| compound | space group | case | theory | remark | maximum distance from Fe to its first-shell neighbors [Å] |
|---|---|---|---|---|---|
| MnFe5Ga4 | P4/mmm | +2.25% shear strain between [100] and [001] | DFT-PBEsol | doubtful | 2.932 |